Calculated properties

Compound	Symmetry	Theory	Result
GeBi₂S₂Te₂	Pmm2, No. 25	HSE06	cell volume (14 atoms) 434.5 Å³
CsNbF6	Cmcm	PBE	conventional cell volume (32 atoms) 1122 Å³
BaPtInSn₂	Imm2, No. 44	optB88-vdW	conventional cell volume (Z = 2) 286.8 Å³
V₆NO	R3̄, No. 148	PBEsol	volume of the unit cell (hexagonal axes) 266.1 Å³; number of atoms in the cell 24; volume per atom 11.09 Å³
calcite-type VBO₃	-	r²SCAN+U+rVV10	volume of the unit cell (hexagonal axes) 267.9 Å³; number of atoms in the cell 30
Gd2Al	Pnma	r2SCAN	volume of the conventional unit cell (Z = 4) 324.5 Å³; volume per atom 27.04 Å³
CdHgBi₂As₂	Pm, No. 6	r2SCAN	unit cell volume 168.4 Å³; number of atoms in the cell 6; volume per atom 28.07 Å³
ordered Ti₀.₅Hf₀.₅Ge	P6̄m2, No. 187	PBEsol	cell volume V 68.70 Å³; number of atoms in the cell 4; volume per atom 17.18 Å³
pseudobrookite-type MgTi₂O₅	-	BEEF-vdW	unit-cell volume (32 atoms) 376.3 Å³
KNbOCl₄	C2, No. 5	r²SCAN+rVV10	conventional cell volume (14 atoms) 330.8 Å³; volume per atom 23.63 Å³
FeCr₇N₁₆	P6̄m2, No. 187	r²SCANh	volume of the unit cell (24 atoms) 186.7 Å³
MgZn4O5	C2/m	r2SCAN	volume of the unit cell 192.7 Å³; number of atoms in the cell 20; volume per atom 9.635 Å³
Ti₂O₂N	Immm, No. 71	r2SCAN	volume of the unit cell (Z = 2) 106.7 Å³; volume per atom 10.67 Å³
Zr₄InGaC₂	R3̄m, No. 166	PBEsol	cell volume (hexagonal axes) 411.6 Å³; number of formula units Z 3
TaW₂	P2₁/m, No. 11	LDA	unit cell volume 95.34 Å³; number of atoms in the cell 6
SrSnS2	R-3m	PBEsol	unit cell volume (hexagonal axes, Z = 3) 306.8 Å³